{"compound": "Sc3B", "space_group": "P-3m1", "method": "r2SCAN", "unit cell volume (8 atoms) [Å³]": 153.5}
{"compound": "LaTaPO", "space_group": "P4/nmm", "method": "r2SCAN-L", "unit cell volume (Z = 2) [Å³]": 149.5}
{"compound": "ScAlN2", "space_group": "Pmc21", "method": "r2SCAN", "unit cell volume [Å³]": 97.12, "number of formula units Z": 2}
{"compound": "KRuF6", "space_group": "R-3", "method": "PBEsol", "unit cell volume (hexagonal axes, Z = 3) [Å³]": 500.5}
{"compound": "SnGeSi2O8", "space_group": "P1", "method": "PBE+D3(BJ)", "unit cell volume [Å³]": 196.9, "number of formula units Z": 1}
{"compound": "SrGaB2S3O3", "space_group": "P1", "method": "r2SCAN", "unit cell volume [Å³]": 154.2, "number of formula units Z": 1, "volume per atom [Å³]": 15.42}
{"compound": "Cu5AuAg2In6Sn2", "space_group": "Fmm2", "method": "PBEsol", "unit cell volume [Å³]": 1192, "number of formula units Z": 4}
{"compound": "Mg2WMoO6", "space_group": "P1", "method": "r2SCAN+U", "unit cell volume [Å³]": 110.3, "number of formula units Z": 1}
{"compound": "Zr3Ni4Si2", "space_group": "P-62m", "method": "PET-OMat-S (machine-learned potential)", "unit cell volume [Å³]": 133.8, "number of atoms in the cell": 9, "volume per atom [Å³]": 14.86}
{"compound": "SrEuPt2Ge6", "space_group": "Amm2", "method": "HISS", "unit cell volume (Z = 2) [Å³]": 402.8}
{"compound": "Pb3SiO5", "space_group": "I4/mcm", "method": "r2SCAN", "unit cell volume [Å³]": 536.2, "number of formula units Z": 4}
{"compound": "K3BrI2", "space_group": "P-3m1", "method": "N12", "unit cell volume [Å³]": 252.4, "number of formula units Z": 1}
{"compound": "ScNaTe2", "space_group": "P-3m1", "method": "vdW-DF2", "unit cell volume (Z = 1) [Å³]": 125.3}
{"compound": "Eu2Pd7P4", "space_group": "Pmn21", "method": "PBE+U", "unit cell volume [Å³]": 451.6, "number of atoms in the cell": 26, "volume per atom [Å³]": 17.37}
{"compound": "ordered W0.5Mo0.5Ge2", "space_group": "P4/mmm", "method": "r2SCAN", "unit cell volume (6 atoms) [Å³]": 90.26}
{"compound": "SrMgSi4", "space_group": "P6/mmm", "method": "LDA", "unit cell volume (6 atoms) [Å³]": 111.5}